formula, space group, functional, remark, ionic contribution to the clamped EO tensor element r41 [pm/V], ionic contribution to the clamped EO tensor element r52 [pm/V], ionic contribution to the clamped EO tensor element r63 [pm/V], ionic contribution to the clamped EO tensor element r51 [pm/V], ionic contribution to the clamped EO tensor element r11 [pm/V], ionic contribution to the clamped EO tensor element r13 [pm/V]
AlInCu2Se2S2, P1, r2SCAN meta-GGA, signs depend on the cell's orientation, 1.12, 1.12, 1.10, 0.12, -0.05, 0.18